Computed values

[r2SCAN+rVV10] La4SiTe3 (P2/c, #13): intraband plasma frequency = 3.00 eV, root mean square (RMS) electron velocity on the Fermi surface = 5.10 ×10⁵ m/s, λ × ρ0 = 29.5 ×10⁻¹⁶ Ω m², lowest Drude plasma frequency = 2.59 eV, maximum plasma energy ħω_p = 3.43 eV, product of resistivity and electron mean free path along the most favourable axis = 23.8 ×10⁻¹⁶ Ω m²
[r²SCAN] In3Ir2 (Immm, #71): intraband plasma frequency = 4.96 eV, root mean square (RMS) electron velocity on the Fermi surface = 6.90 ×10⁵ m/s, λ × ρ0 = 14.6 ×10⁻¹⁶ Ω m², lowest Drude plasma frequency = 4.33 eV, maximum plasma energy ħω_p = 5.45 eV, product of resistivity and electron mean free path along the most favourable axis = 12.3 ×10⁻¹⁶ Ω m²
[r²SCAN] Au4CdInY2 (P4/mmm, #123): intraband plasma frequency = 5.99 eV, root mean square (RMS) electron velocity on the Fermi surface = 7.83 ×10⁵ m/s, λ × ρ0 = 11.6 ×10⁻¹⁶ Ω m², lowest Drude plasma frequency = 5.97 eV, maximum plasma energy ħω_p = 6.02 eV, product of resistivity and electron mean free path along the most favourable axis = 11.5 ×10⁻¹⁶ Ω m²
[r²SCAN] Ca3Ga2InMg3 (P-62m, #189): intraband plasma frequency = 3.91 eV, root mean square (RMS) electron velocity on the Fermi surface = 5.50 ×10⁵ m/s, λ × ρ0 = 19.5 ×10⁻¹⁶ Ω m², lowest Drude plasma frequency = 2.80 eV, maximum plasma energy ħω_p = 5.50 eV, product of resistivity and electron mean free path along the most favourable axis = 11.1 ×10⁻¹⁶ Ω m²
[r2SCAN+rVV10] Cs2Li2VTe4 (C222): intraband plasma frequency = 0.68 eV, root mean square (RMS) electron velocity on the Fermi surface = 1.92 ×10⁵ m/s, λ × ρ0 = 206 ×10⁻¹⁶ Ω m², lowest Drude plasma frequency = 0.42 eV, maximum plasma energy ħω_p = 0.82 eV, product of resistivity and electron mean free path along the most favourable axis = 144 ×10⁻¹⁶ Ω m²
[r²SCAN] In2La3Pd3Sn (Amm2, #38): intraband plasma frequency = 3.07 eV, root mean square (RMS) electron velocity on the Fermi surface = 3.67 ×10⁵ m/s, λ × ρ0 = 21.1 ×10⁻¹⁶ Ω m², lowest Drude plasma frequency = 2.62 eV, maximum plasma energy ħω_p = 3.73 eV, product of resistivity and electron mean free path along the most favourable axis = 14.4 ×10⁻¹⁶ Ω m²
[r²SCAN] PdSSb (Pca2_1, #29): intraband plasma frequency = 3.02 eV, root mean square (RMS) electron velocity on the Fermi surface = 3.61 ×10⁵ m/s, λ × ρ0 = 22.3 ×10⁻¹⁶ Ω m², lowest Drude plasma frequency = 2.64 eV, maximum plasma energy ħω_p = 3.53 eV, product of resistivity and electron mean free path along the most favourable axis = 16.9 ×10⁻¹⁶ Ω m²
[r²SCAN] LaPt2Si3 (I4/mmm, #139): intraband plasma frequency = 3.85 eV, root mean square (RMS) electron velocity on the Fermi surface = 4.27 ×10⁵ m/s, λ × ρ0 = 15.3 ×10⁻¹⁶ Ω m², lowest Drude plasma frequency = 2.82 eV, maximum plasma energy ħω_p = 4.27 eV, product of resistivity and electron mean free path along the most favourable axis = 12.8 ×10⁻¹⁶ Ω m²
[r²SCAN] AlMgPd14 (P4/mmm, #123): intraband plasma frequency = 4.63 eV, root mean square (RMS) electron velocity on the Fermi surface = 3.49 ×10⁵ m/s, λ × ρ0 = 9.61 ×10⁻¹⁶ Ω m², lowest Drude plasma frequency = 4.17 eV, maximum plasma energy ħω_p = 4.84 eV, product of resistivity and electron mean free path along the most favourable axis = 8.96 ×10⁻¹⁶ Ω m²
[r²SCAN] YNi3Si3 (I4/mmm): intraband plasma frequency = 4.91 eV, root mean square (RMS) electron velocity on the Fermi surface = 5.84 ×10⁵ m/s, λ × ρ0 = 12.4 ×10⁻¹⁶ Ω m², lowest Drude plasma frequency = 3.26 eV, maximum plasma energy ħω_p = 5.55 eV, product of resistivity and electron mean free path along the most favourable axis = 9.72 ×10⁻¹⁶ Ω m²
[r²SCAN] Sc4Se3Te (Pmmm, #47): intraband plasma frequency = 4.44 eV, root mean square (RMS) electron velocity on the Fermi surface = 5.11 ×10⁵ m/s, λ × ρ0 = 13.8 ×10⁻¹⁶ Ω m², lowest Drude plasma frequency = 3.58 eV, maximum plasma energy ħω_p = 5.22 eV, product of resistivity and electron mean free path along the most favourable axis = 10.6 ×10⁻¹⁶ Ω m²
[r²SCAN] CoRhSiTi (F-43m, #216): intraband plasma frequency = 0.82 eV, root mean square (RMS) electron velocity on the Fermi surface = 1.69 ×10⁵ m/s, λ × ρ0 = 133 ×10⁻¹⁶ Ω m², current spin polarization = 100 %
[r²SCAN] Hf3V4P4 (Immm): intraband plasma frequency = 2.44 eV, root mean square (RMS) electron velocity on the Fermi surface = 2.37 ×10⁵ m/s, λ × ρ0 = 21.4 ×10⁻¹⁶ Ω m², lowest Drude plasma frequency = 2.22 eV, maximum plasma energy ħω_p = 2.82 eV, product of resistivity and electron mean free path along the most favourable axis = 15.8 ×10⁻¹⁶ Ω m²
[r²SCAN] Al2Ca5 (Ibam, #72): intraband plasma frequency = 1.38 eV, root mean square (RMS) electron velocity on the Fermi surface = 2.61 ×10⁵ m/s, λ × ρ0 = 78.0 ×10⁻¹⁶ Ω m², lowest Drude plasma frequency = 0.95 eV, maximum plasma energy ħω_p = 1.59 eV, product of resistivity and electron mean free path along the most favourable axis = 56.8 ×10⁻¹⁶ Ω m²
[r²SCAN] Al3Ca2InZn4 (P-4m2, #115): intraband plasma frequency = 5.95 eV, root mean square (RMS) electron velocity on the Fermi surface = 8.94 ×10⁵ m/s, λ × ρ0 = 12.9 ×10⁻¹⁶ Ω m², lowest Drude plasma frequency = 5.52 eV, maximum plasma energy ħω_p = 6.15 eV, product of resistivity and electron mean free path along the most favourable axis = 12.0 ×10⁻¹⁶ Ω m²
[r2SCAN+U+rVV10] Cl9Cs3Mn2Rb (P-3m1, #164): intraband plasma frequency = 0.64 eV, root mean square (RMS) electron velocity on the Fermi surface = 1.60 ×10⁵ m/s, λ × ρ0 = 215 ×10⁻¹⁶ Ω m², lowest Drude plasma frequency = 0.32 eV, maximum plasma energy ħω_p = 0.75 eV, product of resistivity and electron mean free path along the most favourable axis = 166 ×10⁻¹⁶ Ω m²
[r²SCAN] AuBa2GaZn6 (C2/m, #12): intraband plasma frequency = 3.03 eV, root mean square (RMS) electron velocity on the Fermi surface = 4.47 ×10⁵ m/s, λ × ρ0 = 25.4 ×10⁻¹⁶ Ω m², lowest Drude plasma frequency = 2.47 eV, maximum plasma energy ħω_p = 3.28 eV, product of resistivity and electron mean free path along the most favourable axis = 21.5 ×10⁻¹⁶ Ω m²
[r²SCAN] Ag4Al3Ca2Zn (P-4m2, #115): intraband plasma frequency = 6.00 eV, root mean square (RMS) electron velocity on the Fermi surface = 7.61 ×10⁵ m/s, λ × ρ0 = 11.0 ×10⁻¹⁶ Ω m², lowest Drude plasma frequency = 5.45 eV, maximum plasma energy ħω_p = 6.26 eV, product of resistivity and electron mean free path along the most favourable axis = 9.89 ×10⁻¹⁶ Ω m²
[r²SCAN] As4CoFe3 (Pm, #6): intraband plasma frequency = 1.79 eV, root mean square (RMS) electron velocity on the Fermi surface = 2.29 ×10⁵ m/s, λ × ρ0 = 39.3 ×10⁻¹⁶ Ω m², lowest Drude plasma frequency = 0.99 eV, maximum plasma energy ħω_p = 2.08 eV, product of resistivity and electron mean free path along the most favourable axis = 30.1 ×10⁻¹⁶ Ω m²
[r²SCAN] BaIn6Mg6 (Immm, #71): intraband plasma frequency = 4.52 eV, root mean square (RMS) electron velocity on the Fermi surface = 7.72 ×10⁵ m/s, λ × ρ0 = 19.8 ×10⁻¹⁶ Ω m², lowest Drude plasma frequency = 3.94 eV, maximum plasma energy ħω_p = 5.00 eV, product of resistivity and electron mean free path along the most favourable axis = 16.1 ×10⁻¹⁶ Ω m²
[r²SCAN] BaMg2Y (P4/mmm, #123): intraband plasma frequency = 3.22 eV, root mean square (RMS) electron velocity on the Fermi surface = 3.96 ×10⁵ m/s, λ × ρ0 = 20.0 ×10⁻¹⁶ Ω m², lowest Drude plasma frequency = 2.57 eV, maximum plasma energy ħω_p = 3.50 eV, product of resistivity and electron mean free path along the most favourable axis = 17.5 ×10⁻¹⁶ Ω m²
[r²SCAN] La2Pd5Zn12 (R-3m): intraband plasma frequency = 3.40 eV, root mean square (RMS) electron velocity on the Fermi surface = 3.86 ×10⁵ m/s, λ × ρ0 = 18.0 ×10⁻¹⁶ Ω m², lowest Drude plasma frequency = 3.14 eV, maximum plasma energy ħω_p = 3.87 eV, product of resistivity and electron mean free path along the most favourable axis = 14.4 ×10⁻¹⁶ Ω m²
[r²SCAN] As5Pd3Sr2 (Ibam, #72): intraband plasma frequency = 2.70 eV, root mean square (RMS) electron velocity on the Fermi surface = 3.60 ×10⁵ m/s, λ × ρ0 = 27.0 ×10⁻¹⁶ Ω m², lowest Drude plasma frequency = 1.95 eV, maximum plasma energy ħω_p = 3.52 eV, product of resistivity and electron mean free path along the most favourable axis = 16.8 ×10⁻¹⁶ Ω m²
[r²SCAN] Al2Ga5Sc5 (C2/m, #12): intraband plasma frequency = 2.88 eV, root mean square (RMS) electron velocity on the Fermi surface = 3.60 ×10⁵ m/s, λ × ρ0 = 22.9 ×10⁻¹⁶ Ω m², lowest Drude plasma frequency = 2.55 eV, maximum plasma energy ħω_p = 3.33 eV, product of resistivity and electron mean free path along the most favourable axis = 16.9 ×10⁻¹⁶ Ω m²
[r2SCAN+U] Ba3O9Ta2Ti (P-1, #2): intraband plasma frequency = 0.32 eV, root mean square (RMS) electron velocity on the Fermi surface = 1.41 ×10⁵ m/s, λ × ρ0 = 789 ×10⁻¹⁶ Ω m², lowest Drude plasma frequency = 0.29 eV, maximum plasma energy ħω_p = 0.34 eV, product of resistivity and electron mean free path along the most favourable axis = 615 ×10⁻¹⁶ Ω m²
[r²SCAN] AlPd2Y5 (I4/mcm, #140): intraband plasma frequency = 2.13 eV, root mean square (RMS) electron velocity on the Fermi surface = 2.14 ×10⁵ m/s, λ × ρ0 = 25.9 ×10⁻¹⁶ Ω m², lowest Drude plasma frequency = 2.07 eV, maximum plasma energy ħω_p = 2.25 eV, product of resistivity and electron mean free path along the most favourable axis = 24.0 ×10⁻¹⁶ Ω m²
[r²SCAN] Mg14ZnGa (Amm2): intraband plasma frequency = 5.70 eV, root mean square (RMS) electron velocity on the Fermi surface = 8.68 ×10⁵ m/s, λ × ρ0 = 13.9 ×10⁻¹⁶ Ω m², lowest Drude plasma frequency = 5.61 eV, maximum plasma energy ħω_p = 5.83 eV, product of resistivity and electron mean free path along the most favourable axis = 13.2 ×10⁻¹⁶ Ω m²
[r²SCAN] CaPt2Zn3 (P6/mmm, #191): intraband plasma frequency = 6.17 eV, root mean square (RMS) electron velocity on the Fermi surface = 8.72 ×10⁵ m/s, λ × ρ0 = 12.0 ×10⁻¹⁶ Ω m², lowest Drude plasma frequency = 4.82 eV, maximum plasma energy ħω_p = 8.24 eV, product of resistivity and electron mean free path along the most favourable axis = 7.65 ×10⁻¹⁶ Ω m²
[r²SCAN] GdRuC2 (Cmcm): intraband plasma frequency = 3.98 eV, root mean square (RMS) electron velocity on the Fermi surface = 4.12 ×10⁵ m/s, λ × ρ0 = 15.1 ×10⁻¹⁶ Ω m², lowest Drude plasma frequency = 1.67 eV, maximum plasma energy ħω_p = 5.13 eV, product of resistivity and electron mean free path along the most favourable axis = 9.31 ×10⁻¹⁶ Ω m²
[r2SCAN+rVV10] Sc6Bi5Te (C2/m): intraband plasma frequency = 2.93 eV, root mean square (RMS) electron velocity on the Fermi surface = 5.77 ×10⁵ m/s, λ × ρ0 = 33.9 ×10⁻¹⁶ Ω m², lowest Drude plasma frequency = 2.88 eV, maximum plasma energy ħω_p = 3.00 eV, product of resistivity and electron mean free path along the most favourable axis = 31.8 ×10⁻¹⁶ Ω m²
[r²SCAN] AsHf4Ni (I422, #97): intraband plasma frequency = 2.91 eV, root mean square (RMS) electron velocity on the Fermi surface = 2.36 ×10⁵ m/s, λ × ρ0 = 15.3 ×10⁻¹⁶ Ω m², lowest Drude plasma frequency = 2.60 eV, maximum plasma energy ħω_p = 3.46 eV, product of resistivity and electron mean free path along the most favourable axis = 12.6 ×10⁻¹⁶ Ω m²
[r²SCAN] TiMnFeSn (F-43m): intraband plasma frequency = 3.01 eV, root mean square (RMS) electron velocity on the Fermi surface = 3.46 ×10⁵ m/s, λ × ρ0 = 21.9 ×10⁻¹⁶ Ω m², current spin polarization = 70 %